Calculated properties

RbCuPdS₅ (space group P2₁/m, #11) | r²SCAN | mean atoms-in-molecules (AIM) charge on Rb: 0.83 e | mean atoms-in-molecules (AIM) charge on Cu: 0.55 e | mean atoms-in-molecules (AIM) charge on Pd: 0.30 e | mean atoms-in-molecules (AIM) charge on S: -0.34 e
PdPt₄S₈ (space group R3̄m, #166) | r²SCAN | mean atoms-in-molecules (AIM) charge on Pd: 0.36 e | mean atoms-in-molecules (AIM) charge on Pt: 0.51 e | mean atoms-in-molecules (AIM) charge on S: -0.30 e
CrV2Te2Se4 (space group Pc) | r²SCAN+rVV10 | mean atoms-in-molecules (AIM) charge on Cr: 0.84 e | mean atoms-in-molecules (AIM) charge on V: 1.38 e | mean atoms-in-molecules (AIM) charge on Te: -0.38 e | mean atoms-in-molecules (AIM) charge on Se: -0.71 e
Ca₂Ir (space group C2/m, #12) | r²SCAN | mean atoms-in-molecules (AIM) charge on Ca: 1.23 e | mean atoms-in-molecules (AIM) charge on Ir: -2.46 e
Sc₂VO₅ (space group Pna2₁, #33) | r²SCAN+U | mean atoms-in-molecules (AIM) charge on Sc: 2.12 e | mean atoms-in-molecules (AIM) charge on V: 2.21 e | mean atoms-in-molecules (AIM) charge on O: -1.29 e
KNbOI4 (space group C2) | r²SCAN+rVV10 | mean atoms-in-molecules (AIM) charge on K: 0.82 e | mean atoms-in-molecules (AIM) charge on Nb: 2.19 e | mean atoms-in-molecules (AIM) charge on O: -1.04 e | mean atoms-in-molecules (AIM) charge on I: -0.49 e
C₁₈H₁₂CuN₂O₂ (space group P2₁/c, #14) | r²SCAN+rVV10 | mean atoms-in-molecules (AIM) charge on N: -1.33 e | mean atoms-in-molecules (AIM) charge on H: 0.07 e | mean atoms-in-molecules (AIM) charge on Cu: 1.14 e | mean atoms-in-molecules (AIM) charge on C: 0.17 e | mean atoms-in-molecules (AIM) charge on O: -1.20 e
Rb₃BaPu₂O₉ (space group Cm, #8) | r²SCAN+U | mean atoms-in-molecules (AIM) charge on Rb: 0.87 e | mean atoms-in-molecules (AIM) charge on Ba: 1.61 e | mean atoms-in-molecules (AIM) charge on Pu: 2.69 e | mean atoms-in-molecules (AIM) charge on O: -1.07 e